With r2SCAN with HSE06 band edges, we obtain for V_Mg in tetragonal Mg2HgCdS4 [#121] (remark: further charges may be stable) a double acceptor level (−1/−2) above Ev of 1.46 eV and a double acceptor level (−1/−2) below Ec of 1.13 eV.

Calculations on orthorhombic BiSbSe3 [#31] with r2SCAN+D3(BJ) yield a ΔEf of -0.35 eV/atom.